Crystal  Space group  Functional  Result
monoclinic VAg3O4  -  r2SCAN  unit-cell volume 462.4 Å³; number of formula units Z 4
GaNbCo2  F-43m, No. 216  r2SCAN  unit-cell volume 217.6 Å³; number of atoms in the cell 16; volume per atom 13.60 Å³
SrNiZnGe2  F222  r2SCAN  unit-cell volume 370.9 Å³; number of formula units Z 4
ZnPdCa2  R3m, No. 160  r2SCAN+rVV10  unit-cell volume (hexagonal axes) 338.6 Å³; number of atoms in the cell 12
Mo2Si  I4/mcm  r2SCAN  unit-cell volume (Z = 4) 173.1 Å³
Ga2InN3  C222, No. 21  r2SCAN  unit-cell volume 304.2 Å³; number of formula units Z 4
Ga2NiY  Cmcm, No. 63  LDA  unit-cell volume 258.4 Å³; number of formula units Z 4
PdRuSi  F-43m, No. 216  PBEsol  unit-cell volume 175.4 Å³; number of formula units Z 4
Ga2Te5  C2/m, No. 12  LDA  unit-cell volume (14 atoms) 409.9 Å³; volume per atom 29.28 Å³
MoSnCaO6  P312, No. 149  PBEsol  unit-cell volume (9 atoms) 119.5 Å³; volume per atom 13.28 Å³
HgSn2S3  I4/mmm, No. 139  PET-OMat-S (machine-learned potential)  unit-cell volume (12 atoms) 285.5 Å³; volume per atom 23.79 Å³
AlIn4N5  Imm2, No. 44  PET-MAD-S 1.6 (machine-learned potential)  unit-cell volume 288.3 Å³; number of formula units Z 2; volume per atom 14.41 Å³
BaB2HfO6  R-3, No. 148  PET-MAD-S 1.6 (machine-learned potential)  unit-cell volume (hexagonal axes, Z = 3) 390.4 Å³
Li2Lu2Y4N7  R-3m  r2SCAN  unit-cell volume (hexagonal axes, 45 atoms) 594.0 Å³
Be8Zr9Si4Te3  P-62m, No. 189  r2SCAN  unit-cell volume 400.6 Å³; number of formula units Z 1
TcSr2O4  I4/mmm, No. 139  r2SCAN  unit-cell volume 195.3 Å³; number of atoms in the cell 14
CrFeLi2O4  P2/m, No. 10  r2SCAN+U  unit-cell volume (8 atoms) 71.44 Å³
ZrMg2N2  P-3m1, No. 164  vdW-DF-cx  unit-cell volume (Z = 1) 68.10 Å³
Zn18Mg17CaSe18S18  P3m1, No. 156  r2SCANh  unit-cell volume (Z = 1) 1652 Å³
TiZrS4  Imma, No. 74  HSE06  unit-cell volume 520.2 Å³; number of formula units Z 4; volume per atom 21.67 Å³
InCuTe2  I-42d, No. 122  PBEsol  unit-cell volume 473.8 Å³; number of formula units Z 4
SnPb3S4  Cmmm, No. 65  r2SCAN  unit-cell volume (Z = 2) 418.7 Å³
rock-salt AgBr  Fm-3m  r2SCAN0  unit-cell volume (Z = 4) 195.0 Å³; volume per atom 24.37 Å³
CuCa2Se3  C2/m, No. 12  r2SCAN  unit-cell volume 577.2 Å³; number of atoms in the cell 24; volume per atom 24.05 Å³
Eu3RbF10  Fm-3m, No. 225  r2SCAN  unit-cell volume (Z = 8) 1664 Å³; volume per atom 14.86 Å³
AlPdZrMg  F-43m, No. 216  rev-vdW-DF2  unit-cell volume 285.3 Å³; number of formula units Z 4
VCoGe  P63mc  rMS-RPBEl  unit-cell volume 76.98 Å³; number of atoms in the cell 6
Hg3AsO4  P2_1/c, No. 14  r2SCAN  unit-cell volume (32 atoms) 557.8 Å³
matlockite PbFCl  -  PET-MAD-S 1.6 (machine-learned potential)  unit-cell volume (6 atoms) 123.0 Å³
zinc-blende GaP  F-43m  PBE+D3(BJ)  unit-cell volume (Z = 4) 165.3 Å³; volume per atom 20.66 Å³
GaSe  Fm-3m  HSE06  unit-cell volume (8 atoms) 163.5 Å³
SnNiRu2  P4/mmm, No. 123  HISS  unit-cell volume 55.55 Å³; number of formula units Z 1; volume per atom 13.89 Å³